DFT results

crystal; symmetry; case; functional; remark; result
SnPtTe; Pca2₁; -; r²SCAN; -; "mass per unit volume 10.45 g/cm³; decomposition energy ΔE_d (compound minus competing phases) -93 meV atom⁻¹; cohesive energy (E_coh) 4.30 eV/atom"
La₃Ir₀.₅Sb₀.₅O₇; Cmcm; configurationally random alloy; r²SCAN; -; "mass per unit volume 6.98 g/cm³; volume in excess of the Vegard's law prediction 0.4 %"
amorphous Ta₂₅.₁Ga₂.₄Zr₂.₁O₇₀.₅; -; -; r2SCAN+rVV10; a learned potential made the glass; "mass density ρ_m 7.147 g/cm³; elastic modulus 91.828 GPa; average cation coordination number 5.594; average nearest-neighbor bond length 1.965 Å; energy of formation from the elements -2.991 eV/atom"
CsScRu(CN)6; F-43m; -; r²SCAN; -; "mass per unit volume 2.35 g/cm³; decomposition energy ΔE_d (compound minus competing phases) 32 meV atom⁻¹; cohesive energy (E_coh) 6.08 eV/atom"
amorphous Si₃₀.₂B₃.₇O₆₆; -; -; r2SCAN+rVV10; a learned potential made the glass; "mass density ρ_m 2.156 g/cm³; elastic modulus 57.407 GPa; average cation coordination number 3.898; average nearest-neighbor bond length 1.600 Å; energy of formation from the elements -2.913 eV/atom"
LiV4O10; Pmn21; -; r2SCAN+U; -; "mass per unit volume 3.35 g/cm³; decomposition energy ΔE_d (compound minus competing phases) 23 meV atom⁻¹"
RhCrTi₂; P4/mmm; without spin polarization; r²SCAN; -; "mass per unit volume 7.38 g/cm³; cohesive energy (E_coh) 5.00 eV/atom; DOS at E_F 0.778 per eV per atom"
WTa₃S₈; Imm2; -; r2SCAN+rVV10; -; mass per unit volume 7.13 g/cm³